Computed values

sphalerite (SZn) | PBE+D3 | unit cell volume (8 atoms) 159.0 Å³
Co2CrAl (P4/mmm) | r2SCAN meta-GGA | unit cell volume (4 atoms) 45.64 Å³
FeNi (R-3m) | SevenNet-0 (machine-learned potential) | unit cell volume (hexagonal axes, 6 atoms) 67.63 Å³
CdCs2Ge3S8 (P212121) | PBE+D3 | unit cell volume 1575 Å³ | number of atoms in the cell 56
In2S3 (Cc) | HSE06 hybrid DFT | unit cell volume (Z = 4) 547.8 Å³
CInTi2 MAX phase | DFT (PBEsol) | unit cell volume 117.4 Å³ | number of atoms in the cell 8 | volume per atom 14.68 Å³
AsMo2P (Pmc21) | r2SCAN+SOC | unit cell volume (8 atoms) 123.4 Å³
AgCd3Ta6 (Amm2) | r2SCAN meta-GGA | unit cell volume 373.4 Å³ | number of atoms in the cell 20
Mg2InN (Cmcm) | HSE06 hybrid DFT | unit cell volume 269.9 Å³ | number of atoms in the cell 16
BrCd8Cu16MoSe7Sn7Te24 (Cm) | r2SCAN+rVV10 | unit cell volume 3616 Å³ | number of atoms in the cell 128
CeK4O12Pa3 (Im-3m) | r2SCAN meta-GGA | unit cell volume (40 atoms) 662.8 Å³
C2TiZr2 (Immm) | HSE12 | unit cell volume 141.9 Å³ | number of formula units Z 2 | volume per atom 14.19 Å³
C5NbSi4 (I-4) | r2SCAN meta-GGA | unit cell volume (20 atoms) 222.5 Å³
MgS2Te4Zn5 (Cm) | PET-OMat-S+D3(BJ) (machine-learned potential) | unit cell volume (Z = 2) 613.8 Å³
CdMn2Te4Zn (Cm) | DFT (PBEsol) | unit cell volume (16 atoms) 492.4 Å³
Ni4Ru8TiV3 (I4/mmm) | r2SCAN meta-GGA | unit cell volume 406.7 Å³ | number of formula units Z 2 | volume per atom 12.71 Å³
La2SnTe (R-3m) | r2SCAN meta-GGA | unit cell volume (hexagonal axes) 426.6 Å³ | number of formula units Z 3
rorisite (CaFCl) (P4/nmm) | PET-OMAD-S+D3(BJ) (machine-learned potential) | unit cell volume (6 atoms) 96.53 Å³
delafossite AgAlO2 (R-3m) | DFT (PBE) | unit cell volume (hexagonal axes, Z = 3) 136.7 Å³
Br6CuRbY (P1) | r2SCAN+rVV10 | unit cell volume (9 atoms) 304.9 Å³
CaO6RuSc (P-31c) | r2SCAN meta-GGA | unit cell volume (Z = 2) 232.9 Å³
AlW (P63/mmc) | r2SCAN meta-GGA | unit cell volume 61.69 Å³ | number of formula units Z 2
LiNaRaSe4Sn (I-4) | DFT (PBEsol) | unit cell volume (16 atoms) 455.3 Å³
TlCuAgInCl6 (R3) | r2SCAN meta-GGA | unit cell volume (hexagonal axes, 30 atoms) 847.5 Å³